Calculated properties

Cu2MgSnS3Se (Cc, #9) was studied in DFT-r2SCAN, where its conventional cell volume equals 649.4 Å³ and its number of atoms in the cell equals 32.
Within DFT (LDA), Li2O (P42/mnm, #136) is found to have a conventional cell volume of 55.20 Å³, a number of formula units Z of 2 and a volume per atom of 9.200 Å³.
Within PET-MAD-S 1.6 (machine-learned potential), Ga4P3As (Amm2, #38) is found to have a conventional cell volume (16 atoms) of 333.6 Å³.
Within r2SCAN+rVV10, LaMgTe2 (Amm2, #38) is found to have a conventional cell volume of 243.5 Å³, a number of atoms in the cell of 8 and a volume per atom of 30.44 Å³.
RbMoTeO6 (P312, #149) was studied in SevenNet-0 (machine-learned potential), where its conventional cell volume (Z = 1) equals 155.9 Å³.
Within DFT-r2SCAN, rutile NbO2 (P42/mnm) is found to have a conventional cell volume of 70.62 Å³ and a number of atoms in the cell of 6.
GeSiP2Cl2 (Pmm2, #25) was studied in PBE+D3(BJ), where its conventional cell volume equals 141.7 Å³ and its number of formula units Z equals 1.
Within DFT-r2SCAN, Ca3AgSn3 (Imm2) is found to have a conventional cell volume of 408.9 Å³ and a number of formula units Z of 2.
K2AuAlI6 (P4/mmm) was studied in DFT-PBE, where its conventional cell volume (Z = 1) equals 395.3 Å³.
RbIF (I4/mmm, #139) was studied in TM, where its conventional cell volume (Z = 4) equals 352.4 Å³ and its volume per atom equals 29.37 Å³.
Within DFT-r2SCAN, LuCuSn (P63/mmc) is found to have a conventional cell volume (Z = 2) of 122.9 Å³.
Within rMS-RPBEl, NaKSe (P4/nmm) is found to have a conventional cell volume of 204.2 Å³ and a number of formula units Z of 2.
CdSnP2 chalcopyrite was studied in DFT-r2SCAN, where its conventional cell volume equals 408.3 Å³ and its number of formula units Z equals 4.
LiP5 (Pna21, #33) was studied in MACE-MPA-0 (machine-learned potential), where its conventional cell volume equals 455.7 Å³, its number of formula units Z equals 4 and its volume per atom equals 18.99 Å³.
Within DFT-PBEsol, bcc Fe (Im-3m, #229) is found to have a conventional cell volume (2 atoms) of 21.74 Å³.
AlB3N4 (Pm) was studied in GFN1-xTB (tight binding), where its conventional cell volume (8 atoms) equals 64.38 Å³.
Within MS2, Na3As-type Na3Sb is found to have a conventional cell volume of 228.0 Å³, a number of formula units Z of 2 and a volume per atom of 28.50 Å³.
Cs3RbN6I2 (P4, #75) was studied in SCAN+rVV10, where its conventional cell volume (12 atoms) equals 341.4 Å³.
Within r2SCAN+D4, LiNO3·3H2O (Cmcm, #63) is found to have a conventional cell volume of 491.1 Å³ and a number of atoms in the cell of 56.
Within r2SCAN+rVV10, PdSe2 (Pa-3, #205) is found to have a conventional cell volume (Z = 4) of 239.0 Å³.
Within PET-OMat-S (machine-learned potential), LiCoFeO3 (C2) is found to have a conventional cell volume (24 atoms) of 220.8 Å³ and a volume per atom of 9.201 Å³.
Within r2SCAN+rVV10, Ga2TeSe2 (Cc) is found to have a conventional cell volume (20 atoms) of 529.8 Å³.
Sr6PN2 (R-3, #148) was studied in r2SCAN+rVV10, where its conventional cell volume (hexagonal axes) equals 880.7 Å³ and its number of atoms in the cell equals 27.
Within DFT-r2SCAN, BiSbIn2O6 (R3, #146) is found to have a conventional cell volume (hexagonal axes) of 452.8 Å³ and a number of formula units Z of 3.